DFT results

crystal; space group; functional; result
TaTe3; P2_1/m; r²SCAN+rVV10; "shear modulus μ 17.3 GPa; Young's modulus 43.6 GPa; Poisson's coefficient ν 0.26; volumetric mass density 8.28 g/cm^3; incompressibility K 26.3 GPa; A^U 1.7"
AgCrF6; P-1; r²SCAN+U; "shear modulus μ 16.8 GPa; Young's modulus 42.6 GPa; Poisson's coefficient ν 0.27; volumetric mass density 4.41 g/cm^3; incompressibility K 28.2 GPa; A^U 5.4"
BaCaAg2As2; P-3m1; r²SCAN+rVV10; "shear modulus μ 35.3 GPa; Young's modulus 88.1 GPa; Poisson's coefficient ν 0.25; volumetric mass density 6.16 g/cm^3; incompressibility K 54.8 GPa; A^U 0.73"
Cu2Au5In; I4/mmm; r2SCAN meta-GGA; "shear modulus μ 27.5 GPa; Young's modulus 77.5 GPa; Poisson's coefficient ν 0.41; volumetric mass density 15.4 g/cm^3; incompressibility K 142 GPa; A^U 0.62"
C20H14F4I2N2O4; P-1; r²SCAN+rVV10; "shear modulus μ 4.8 GPa; Young's modulus 12.6 GPa; Poisson's coefficient ν 0.32; volumetric mass density 2.15 g/cm^3; incompressibility K 10.3 GPa; A^U 6.7"
Ag7Hf6F31; R-3; r2SCAN meta-GGA; "shear modulus μ 28.9 GPa; Young's modulus 78.6 GPa; Poisson's coefficient ν 0.36; volumetric mass density 7.38 g/cm^3; incompressibility K 90.8 GPa; A^U 0.17"
MgVO2; I41/amd; r2SCAN meta-GGA; "shear modulus μ 113 GPa; Young's modulus 280 GPa"
WNi9Pt2; C2/m; r2SCAN meta-GGA; "shear modulus μ 97 GPa; Young's modulus 257 GPa"
ScTiSi; I4/mmm; r2SCAN meta-GGA; "shear modulus μ 60 GPa; Young's modulus 150 GPa"
HoNiAl; P-62m; r2SCAN meta-GGA; "shear modulus μ 38.6 GPa; Young's modulus 103 GPa; Poisson's coefficient ν 0.33; volumetric mass density 7.87 g/cm^3; incompressibility K 103 GPa; A^U 1.6"
Sr6Pt2Ag; P-31m; r2SCAN meta-GGA; "shear modulus μ 10.9 GPa; Young's modulus 28.4 GPa; Poisson's coefficient ν 0.30; volumetric mass density 4.74 g/cm^3; incompressibility K 24.2 GPa; A^U 0.02"
Ti4Pd3Cu4; Immm; r2SCAN meta-GGA; "shear modulus μ 46.9 GPa; Young's modulus 128 GPa; Poisson's coefficient ν 0.37; volumetric mass density 8.17 g/cm^3; incompressibility K 157 GPa; A^U 5.5"
V25O32; P1; r²SCAN+U; "shear modulus μ 88 GPa; Young's modulus 227 GPa"
WPd4Pt4; I4/mmm; r2SCAN meta-GGA; "shear modulus μ 79.1 GPa; Young's modulus 214 GPa; Poisson's coefficient ν 0.35; volumetric mass density 17 g/cm^3; incompressibility K 237 GPa; A^U 0.66"
Hf6Pd4Pt4Al3Sn3; P-4m2; r2SCAN meta-GGA; "shear modulus μ 52 GPa; Young's modulus 140 GPa"
Ca2CuWO6; P-1; r²SCAN+U; "shear modulus μ 64 GPa; Young's modulus 166 GPa"